Formula & Symmetry & System & Functional & Remark & Result \\
\hline
Ni$_2$Pt$_5$Cu$_2$ intermetallic & C2/m & - & r2SCAN meta-GGA & - & site-projected magnetic moment of Ni 0.99 μB; site-projected magnetic moment of Cu 0.03 μB \\
strontium copper scandium telluride (SrCuScTe$_3$) & P2$_1$/m & - & r2SCAN+rVV10 shifted to the HSE06 gap & - & static refractive index n(0) 2.96; ε$_{inf}$ 8.73; refractive index at 589 nm 3.75; long-wavelength birefringence 0.225; birefringence at 589 nm 0.977; direct-transition absorption onset at α = 1 × 10⁴ cm⁻¹ 1.40 eV \\
Sr2CuO2ICl & I4mm & - & HSE06 hybrid DFT & - & theoretical band-gap energy 2.68 eV \\
Si$_{0.49}$Al$_{0.32}$P$_{0.19}$O$_x$ glass & - & - & r2SCAN+rVV10 & a learned potential made the glass & vibrational specific heat (harmonic, T = 500 K) 0.974 J g⁻¹ K⁻¹; vibrational specific heat (harmonic, T = 600 K) 1.04 J g⁻¹ K⁻¹ \\
α-ZnP$_2$O$_6$ & C2/c & Cl atom occupying an O lattice site (Cl$_{\mathrm{O}}$), frac. coords [0.15, 0.26, 0.19], Wyckoff symbol 8f & HSE06 hybrid DFT & - & (1+/1−) thermodynamic transition level above the valence band edge 4.86 eV; (1+/1−) thermodynamic transition level below the conduction band edge 2.22 eV \\
C8H5N5 & P-1 & - & r2SCAN+rVV10 & - & formation enthalpy 0.17 eV atom⁻¹ \\
La2NiSb4 & P-4m2 & - & r2SCAN+rVV10 & - & density of electronic states at ε$_F$ 0.50 per eV per atom \\
scandium gold germanide (Sc$_2$AuGe) & P2$_1$/m & - & r2SCAN meta-GGA & - & average net Bader charge per Sc atom 1.62 e; average net Bader charge per Au atom -1.76 e; average net Bader charge per Ge atom -1.47 e \\
RhCu$_4$ intermetallic & I4/m & (110) surface & r2SCAN meta-GGA & - & surface energy γ 1.87 J/m2 \\
lithium silver fluoride (LiAgF$_4$) & I4/mcm & (100) surface & r2SCAN meta-GGA & - & E$_{vac}$ − E$_{VBM}$ 9.25 eV \\
Ca2 H1 Na1 O9 Si3 & P-1 & - & r2SCAN meta-GGA & - & elastic modulus c$_{11}$ 176 GPa; elastic modulus c$_{12}$ 40.3 GPa; elastic modulus c$_{13}$ 40.2 GPa; elastic modulus c$_{22}$ 235 GPa; elastic modulus c$_{23}$ 59.8 GPa; elastic modulus c$_{33}$ 156 GPa \\
P4/nmm Bi2OS2(001) on F-43m InSb(110) & - & - & r2SCAN+rVV10 with HSE06 band edges & - & valence band offset of Bi$_2$OS$_2$ with respect to InSb -0.835 eV \\
thallium calcium tantalum oxide (Tl$_2$CaTa$_2$O$_7$) & C2/m & - & r2SCAN+rVV10 & - & per-atom electron population of the occupied Tl(6s) states 1.8; occupied Tl 6s band centre relative to the VBM -3.43 eV; per-atom electron population of the occupied Tl(6p) states 0.6; occupied Tl 6p band centre relative to the VBM -3.55 eV; per-atom electron population of the occupied Ta(5d) states 2.4; occupied Ta 5d band centre relative to the VBM -4.53 eV \\
ZrTaSb & I4/mmm & - & r2SCAN meta-GGA & - & volume per atom 21.1 Å³/atom \\
CeBrCl2 & P21/m & - & r2SCAN+U & - & E_above_hull 0.0 meV atom⁻¹; calculated density 4.33 g/cm3 \\
Br1 Mo1 O4 Tb1 & P-1 & - & r2SCAN meta-GGA & - & elastic modulus c$_{24}$ 2.5 GPa; elastic modulus c$_{25}$ -0.1 GPa; elastic modulus c$_{26}$ 1.8 GPa; elastic modulus c$_{34}$ 8.3 GPa; elastic modulus c$_{35}$ 5.8 GPa; elastic modulus c$_{36}$ -4.6 GPa \\
francium ytterbium cobalt selenide (FrYbCoSe$_3$) & Cmcm & - & r2SCAN+rVV10 & - & saturation magnetization 0.055 T; spin polarization ratio at the Fermi level -53 % \\
C$_{12}$H$_{17}$NS & P2$_1$ & - & HSE06 hybrid DFT & - & theoretical smallest direct gap 4.48 eV; theoretical band gap in the presence of spin-orbit coupling 4.45 eV \\
K1 Li1 O5 Si2 & P2$_1$ & - & r2SCAN meta-GGA & - & elastic modulus c$_{11}$ 93.1 GPa; elastic modulus c$_{12}$ 30.6 GPa; elastic modulus c$_{13}$ 12.9 GPa; elastic modulus c$_{22}$ 121 GPa; elastic modulus c$_{23}$ 19.5 GPa; elastic modulus c$_{33}$ 80.6 GPa \\
zinc bromide (ZnBr$_3$) & C2 & - & HSE06 hybrid DFT & - & theoretical band-gap energy 3.59 eV \\
Nb$_2$RuCo$_3$ intermetallic & R-3m & (0001) biaxial strain, ε = -1.5% & r2SCAN meta-GGA & - & volume per atom 13.0 Å³/atom \\
YScPdGa intermetallic & Amm2 & - & r2SCAN meta-GGA & - & Im ε$_{inter}$ at ħω = 0.5 eV 39; Im ε$_{inter}$ at ħω = 0.75 eV 47; Im ε$_{inter}$ at ħω = 1 eV 44; Im ε$_{inter}$ at ħω = 1.25 eV 28; Im ε$_{inter}$ at ħω = 1.5 eV 19; Im ε$_{inter}$ at ħω = 2 eV 18 \\
Ge2 Si2 Ta3 Te4 Zr1 & Fmm2 & - & r2SCAN meta-GGA & doubtful: it includes the strain energy of another functional's geometry & formation enthalpy -0.46 eV atom⁻¹ \\
barium tin sulfide (Ba$_6$Sn$_7$S$_{20}$) & C2/c & - & r2SCAN+rVV10 shifted to the HSE06 gap & - & theoretical energy difference ΔE (absorption onset minus band gap) 0.07 eV; direct-transition absorption onset at α = 10 × 10⁴ cm⁻¹ 3.45 eV; α$_{dir}$(589 nm) 0.00 per μm; limiting efficiency of a 0.5-micrometre-thick solar cell based on the direct absorption spectrum 9.2 % \\
IrSn & P-3m1 & Cd substituting for Ir, 1 in 18 & PET-OMAD-S (machine-learned potential) & - & substitution energy 0.42 eV \\
BaPtAu4 & Cmmm & at 4 GPa & SCAN+rVV10 & - & theoretical band-gap energy 0.00 eV \\
1L-BiOBr/1L-WSi$_2$N$_4$ & - & - & r2SCAN+rVV10 with HSE06 band edges & this method failed a lab check: barrier for holes & valence band offset of WSi$_2$N$_4$ with respect to BiOBr 2.280 eV \\
K1 Ni3 O11 P3 & P2$_1$/c & - & r2SCAN+U & - & Curie–Weiss temperature 5.1 K \\
yttrium palladium phosphide (Y$_4$Pd$_{12}$P) & Im-3m & - & r2SCAN meta-GGA & - & partial DOS of Y 4d states at E$_F$ per eV and Y atom 0.15; partial DOS of Pd 4d states at E$_F$ per eV and Pd atom 0.11; partial DOS of P 3p states at E$_F$ per eV and P atom 0.45 \\
CaCl$_2$·2H$_2$O & Pbcn & mobile holes (h⁺) & r2SCAN + spin-orbit coupling & - & thermoelectric power at 900 K and a carrier density of 1e+18 cm⁻³ 832 μV K⁻¹; thermoelectric power at 900 K and a carrier density of 1e+19 cm⁻³ 633 μV K⁻¹; thermoelectric power at 900 K and a carrier density of 1e+20 cm⁻³ 434 μV K⁻¹; thermoelectric power at 900 K and a carrier density of 1e+21 cm⁻³ 232 μV K⁻¹ \\
MgNb6O16 & Pm & - & r2SCAN meta-GGA & - & calculated density 5.12 g/cm3; formation energy ΔE$_{cp}$ relative to the most competing phases 57 meV atom⁻¹; energy of cohesion 6.58 eV atom⁻¹ \\
Sc$_4$TcTl$_3$ intermetallic & P4/mmm & - & r2SCAN meta-GGA & - & interband ε$_2$ averaged over 800–2500 nm 25 \\